| Crystal | Symmetry | Theory | Result |
|---|---|---|---|
| Ca8LiPd3 | P422 | DFT-PBEsol | second-order elastic constant C33 50.47 GPa; second-order elastic constant C44 10.49 GPa; νH 0.314; longitudinal wave velocity of the polycrystalline aggregate 4.029 km s⁻¹; vt (polycrystal) 2.099 km s⁻¹; elastic-constant Debye temperature TD 231.2 K |
| α-beryllium hydride | Ibam | vdW-DF2 | second-order elastic constant C33 87.1 GPa; second-order elastic constant C44 34.9 GPa; second-order elastic constant C66 21.9 GPa |